Calculated properties

Task: estimate the r2SCAN+U result for Co3CrCs2F12 (R-3m).
Answer: unit cell volume (hexagonal axes, 54 atoms) 838.6 Å³

Q: What does r2SCAN give for NiO3Ti (Pnma)?
A: The conventional cell volume is 195.7 Å³ and the number of atoms in the cell is 20.

Q: What does PET-OMAD-S (machine-learned potential) give for Hf3Nb2CN4 (R-3m)?
A: The unit cell volume (hexagonal axes) is 335.4 Å³ and the number of formula units Z is 3.

Q: What does optPBE-vdW give for CdMnO3 (I4/mcm) (remark: not the ground state)?
A: The unit cell volume (Z = 4) is 212.9 Å³.

Q: What does MACE-MPA-0 (machine-learned potential) give for Na2TeBr4I2 (I4/m)?
A: The cell volume V is 732.3 Å³, the number of formula units Z is 2 and the volume per atom is 40.68 Å³.

Q: What does SevenNet-0 (machine-learned potential) give for GeTi (F-43m)?
A: The volume of the unit cell is 198.4 Å³ and the number of atoms in the cell is 8.

Q: What does PBE give for Hf2O9Sr3Zr (P4/mmm)?
A: The unit cell volume is 214.5 Å³ and the number of atoms in the cell is 15.

Q: What does PBE+D3(BJ) give for F4Sn (P2/c)?
A: The unit-cell volume (10 atoms) is 148.7 Å³.

Q: What does r2SCAN give for La2O3Te2V2 (I4/mmm)?
A: The unit cell volume is 348.7 Å³ and the number of formula units Z is 2.

Q: What does PBEsol give for Cd2Pb2S3Te (P4mm)?
A: The cell volume V is 203.8 Å³ and the number of formula units Z is 1.

Task: estimate the rev-vdW-DF2 result for rock-salt PbS.
Answer: unit cell volume 217.9 Å³ and number of formula units Z 4

Q: What does BLYP give for LiRh6Si4 (P-6m2)?
A: The unit-cell volume is 164.3 Å³ and the number of atoms in the cell is 11.

Q: What does EAM (force field) give for Mo2Ti3 (R-3m)?
A: The cell volume V (hexagonal axes, 15 atoms) is 252.1 Å³.

Q: What does r2SCAN give for HfMo2Ga2 (P4/mbm)?
A: The cell volume V is 161.7 Å³ and the number of atoms in the cell is 10.

Q: What does r2SCAN+rVV10 give for Ac3GaN4 (Pnma)?
A: The unit-cell volume (32 atoms) is 556.8 Å³.

Task: estimate the Stillinger-Weber (force field) result for ordered Cd0.75Hg0.25S0.75Se0.25 (P3m1).
Answer: unit-cell volume (8 atoms) 204.8 Å³ and volume per atom 25.60 Å³

Task: estimate the MACE-MPA-0 (machine-learned potential) result for Al7Co5Cu2 (P4/mmm).
Answer: volume of the conventional unit cell (14 atoms) 167.5 Å³

Q: What does PBEsol give for MgN5TaTi2 (Cm)?
A: The conventional cell volume is 195.8 Å³ and the number of formula units Z is 2.

Q: What does r2SCAN+rVV10 give for AlSiTe3 (P-31m)?
A: The unit-cell volume (10 atoms) is 291.6 Å³.

Task: estimate the r2SCAN result for Al2NiZr2 (C2/c).
Answer: volume of the unit cell (Z = 4) 349.6 Å³

Task: estimate the PET-OMat-S (machine-learned potential) result for NbPt6Ta (P4/mmm).
Answer: conventional cell volume 127.8 Å³ and number of formula units Z 1

Q: What does r2SCAN+rVV10 give for BiPbSbZn (R3m)?
A: The conventional cell volume (hexagonal axes, 12 atoms) is 405.2 Å³.

Task: estimate the r2SCAN result for Ni8PdPt6 (C2/m).
Answer: unit-cell volume (Z = 2) 389.7 Å³

Task: estimate the r2SCAN result for La2Nb2O7 (C2/m).
Answer: volume of the unit cell 383.1 Å³, number of formula units Z 2 and volume per atom 17.42 Å³

Task: estimate the r2SCAN result for K3LiSi4 (P21/c).
Answer: cell volume V 967.7 Å³ and number of formula units Z 4

Task: estimate the HSE06 result for ZnIn2Se3S (Cm).
Answer: volume of the unit cell (14 atoms) 375.0 Å³ and volume per atom 26.78 Å³

Task: estimate the LDA result for AgAu2Sb (P4/mmm).
Answer: cell volume (Z = 1) 73.61 Å³

Q: What does PBE give for 2H-Si?
A: The unit cell volume is 81.57 Å³, the number of atoms in the cell is 4 and the volume per atom is 20.39 Å³.

Q: What does HSE06 give for GaMg3O (Pm-3m)?
A: The volume of the unit cell is 76.70 Å³ and the number of formula units Z is 1.

Task: estimate the optB86b-vdW result for Ge3Ti5 (P63/mcm).
Answer: volume of the unit cell (Z = 2) 254.2 Å³

Task: estimate the rev-vdW-DF2 result for PtSn2TaTe8 (P3m1).
Answer: conventional cell volume (Z = 1) 346.1 Å³ and volume per atom 28.85 Å³

Task: estimate the r2SCAN result for CaIn2Sn (P4/mmm).
Answer: cell volume (Z = 1) 104.6 Å³ and volume per atom 26.15 Å³